First-principles data

DyCo2B2 (I4/mmm) was studied in r2SCAN, where its quadrupole coupling size (B) equals 0.970 MHz and its highest NQR line (B) equals 0.485 MHz.

Within r2SCAN, triclinic SmBO3 is found to have an isochoric specific heat at 298 K of 0.391 J/(g K).

Within r2SCAN+rVV10, Cs4Rb3TlI8 (R-3m) is found to have an energy above hull of 29 meV/atom, a cohesive energy of 2.83 eV/atom, a density of 4.05 g/cm³ and a formation energy with spin-orbit coupling of -1.582 eV/atom.

Within r2SCAN, Sc3Zr5 (Pmm2) (remark: metallic, and in good metals electrons carry most of the heat) is found to have a bulk over shear modulus of 1.87, a longitudinal sound speed of 5.11 km/s, a transverse sound speed of 2.85 km/s, a mean sound speed of 3.18 km/s, a Debye temperature of 329 K and a minimum lattice thermal conductivity of 0.73 W/(m K).

Within r2SCAN, Mg6Ni2Sn (Immm) is found to have a states at the Fermi level of 0.41 per eV per atom.

KPbCl3 (Cmcm) was studied in r2SCAN+rVV10, where its nearest neighbours (Pb–Cl) equals 2.84 Å and its nearest neighbours (K–Cl) equals 3.08 Å.

A native Al interstitial (Al_i) in Al2HfO5 glass (arithmetic mean over sites) was studied in HSE06 (remark: this method missed its lab check; a learned potential made the glass), where its vertical level above valence band (charge +2 to +3) equals 2.01 eV, its vertical level below conduction band (charge +2 to +3) equals 3.77 eV, its vertical level above valence band (charge +1 to +2) equals 2.10 eV and its vertical level below conduction band (charge +1 to +2) equals 3.63 eV.

Within r2SCAN, Cu4Au2Ga (Cmmm) is found to have a formation energy of -0.02 eV per atom.